{"compound": "monoclinic Zr2Rh2BiAs", "space_group": "Pm", "method": "DFT (r2SCAN)", "6p orbital population per Bi atom (occupied states)": 3.6, "occupied Bi 6p band centre relative to the VBM [eV]": -3.24, "4s orbital population per As atom (occupied states)": 1.6, "occupied As 4s band centre relative to the VBM [eV]": -11.36, "4p orbital population per As atom (occupied states)": 3.7, "occupied As 4p band centre relative to the VBM [eV]": -3.50}
{"compound": "poitevinite (CuSO4·H2O)", "method": "r2SCAN+U+rVV10", "2p orbital population per O atom (occupied states)": 4.9, "occupied O 2p band centre relative to the VBM [eV]": -3.40}
{"compound": "orthorhombic BaAg2SbTe4", "space_group": "I222", "method": "r2SCAN+rVV10", "4d orbital population per Ag atom (occupied states)": 9.9, "centre of gravity of the occupied Ag 4d states with respect to the Fermi energy [eV]": -4.34, "5p orbital population per Ba atom (occupied states)": 6.0, "centre of gravity of the occupied Ba 5p states with respect to the Fermi energy [eV]": -13.79, "5s orbital population per Sb atom (occupied states)": 1.8, "centre of gravity of the occupied Sb 5s states with respect to the Fermi energy [eV]": -9.74}
{"compound": "tetragonal La5GeTe4", "space_group": "I4/m", "method": "r2SCAN+rVV10", "5d orbital population per La atom (occupied states)": 2.1, "4f orbital population per La atom (occupied states)": 0.2, "centre of gravity of the occupied La 4f states with respect to the Fermi energy [eV]": -2.05, "4s orbital population per Ge atom (occupied states)": 1.4, "centre of gravity of the occupied Ge 4s states with respect to the Fermi energy [eV]": -7.84, "4p orbital population per Ge atom (occupied states)": 3.0}
{"compound": "tetragonal Mg3AgGa2", "space_group": "P4/mmm", "method": "DFT (r2SCAN)", "4d orbital population per Ag atom (occupied states)": 9.9, "centre of gravity of the occupied Ag 4d states with respect to the Fermi energy [eV]": -5.54, "4s orbital population per Ga atom (occupied states)": 1.6, "centre of gravity of the occupied Ga 4s states with respect to the Fermi energy [eV]": -5.97, "4p orbital population per Ga atom (occupied states)": 2.9, "centre of gravity of the occupied Ga 4p states with respect to the Fermi energy [eV]": -2.98}
{"compound": "triclinic KHg2PdF8", "space_group": "P-1", "method": "DFT (r2SCAN)", "3p orbital population per K atom (occupied states)": 6.0, "occupied K 3p band centre relative to the VBM [eV]": -10.62, "5d orbital population per Hg atom (occupied states)": 9.8, "occupied Hg 5d band centre relative to the VBM [eV]": -4.76, "4d orbital population per Pd atom (occupied states)": 7.9, "occupied Pd 4d band centre relative to the VBM [eV]": -2.50}
{"compound": "orthorhombic Sr3GeSe4", "space_group": "Pmn21", "method": "r2SCAN+rVV10", "4s orbital population per Ge atom (occupied states)": 1.9, "occupied Ge 4s band centre relative to the VBM [eV]": -6.30, "4p orbital population per Ge atom (occupied states)": 2.0, "4p orbital population per Se atom (occupied states)": 5.2, "occupied Se 4p band centre relative to the VBM [eV]": -1.74}
{"compound": "LaTe2", "space_group": "Pma2", "method": "r2SCAN+rVV10", "5d orbital population per La atom (occupied states)": 1.9, "4f orbital population per La atom (occupied states)": 0.2, "centre of gravity of the occupied La 4f states with respect to the Fermi energy [eV]": -2.08, "5s orbital population per Te atom (occupied states)": 1.7, "centre of gravity of the occupied Te 5s states with respect to the Fermi energy [eV]": -11.39, "5p orbital population per Te atom (occupied states)": 4.3}
{"compound": "TlThCl5", "space_group": "Immm", "method": "r2SCAN+rVV10", "3p orbital population per Cl atom (occupied states)": 5.4, "occupied Cl 3p band centre relative to the VBM [eV]": -1.64}
{"compound": "tetragonal In2GaBi", "space_group": "P4/mmm", "method": "r2SCAN+rVV10", "5s orbital population per In atom (occupied states)": 1.3, "centre of gravity of the occupied In 5s states with respect to the Fermi energy [eV]": -4.47, "5p orbital population per In atom (occupied states)": 1.6, "4s orbital population per Ga atom (occupied states)": 1.4, "centre of gravity of the occupied Ga 4s states with respect to the Fermi energy [eV]": -5.23, "4p orbital population per Ga atom (occupied states)": 1.8}
{"compound": "tetragonal La2PoO2", "space_group": "I4/mmm", "method": "DFT (r2SCAN)", "2p orbital population per O atom (occupied states)": 4.7, "occupied O 2p band centre relative to the VBM [eV]": -3.71}
{"compound": "monoclinic PbHf(AsO4)2", "space_group": "C2/m", "method": "DFT (r2SCAN)", "6s orbital population per Pb atom (occupied states)": 1.9, "occupied Pb 6s band centre relative to the VBM [eV]": -4.96, "6p orbital population per Pb atom (occupied states)": 0.7, "occupied Pb 6p band centre relative to the VBM [eV]": -2.84, "5d orbital population per Hf atom (occupied states)": 1.7, "occupied Hf 5d band centre relative to the VBM [eV]": -3.74}